Q: What does r2SCAN give for a VIr3 contact on AlGaSb2(001)?
A: The interfacial energy is 0.37 J/m^2.

Task: estimate the r2SCAN result for HfRh on BAs(110).
Answer: interfacial energy 0.44 J/m^2

Task: estimate the r2SCAN result for ErS on CdS(0001).
Answer: interfacial energy -1.27 J/m^2